- RbHgScTe$_3$ (Cmcm): r2SCAN+rVV10 energy above hull 12 meV/atom, cohesive energy 3.24 eV/atom, density 5.98 g/cm³, formation energy with spin-orbit coupling -1.030 eV/atom
- Mg$_3$(PO$_4$)$_2$·8H$_2$O (C2/m): r2SCAN+rVV10 energy above hull 0.0 meV/atom, cohesive energy 4.31 eV/atom, density 2.33 g/cm³; vs experimental value: density = 2.195 g/cm³ (bobierrite)
- Ti3NbV2(PO4)6 (R3): r2SCAN+U energy above hull 23 meV/atom, density 3.33 g/cm³
- Tl3YPu2Te6 (C2/m): r2SCAN+rVV10 energy above hull 0.0 meV/atom, cohesive energy 3.93 eV/atom, density 7.72 g/cm³, formation energy with spin-orbit coupling -1.060 eV/atom
- C13H18N2O5 (P21): r2SCAN+rVV10 energy above hull 205 meV/atom, cohesive energy 4.68 eV/atom, density 1.47 g/cm³
- AgSc(SO$_4$)$_2$ (C2/m): DFT (r2SCAN) energy above hull 15 meV/atom, cohesive energy 4.83 eV/atom, density 3.48 g/cm³
- CaY2H8 (Immm): DFT (r2SCAN) energy above hull 20 meV/atom, cohesive energy 3.32 eV/atom, density 3.54 g/cm³
- Li$_3$Ca$_2$NbO$_6$ (C2/m): DFT (r2SCAN) energy above hull 48 meV/atom, cohesive energy 5.48 eV/atom, density 3.52 g/cm³
- K$_2$NpO$_2$Br$_4$ (C2/m): r2SCAN+U energy above hull 54 meV/atom, density 4.18 g/cm³
- NaPuMo2O8 (I-4): DFT (r2SCAN) energy above hull 0.0 meV/atom, cohesive energy 5.73 eV/atom, density 6.15 g/cm³, formation energy with spin-orbit coupling -2.525 eV/atom
- Fr3NpF7 (Cm): r2SCAN+U energy above hull 0.0 meV/atom, density 6.09 g/cm³
- Sr$_2$YGaCr$_2$O$_7$ (Ima2): r2SCAN+U energy above hull 58 meV/atom, density 5.28 g/cm³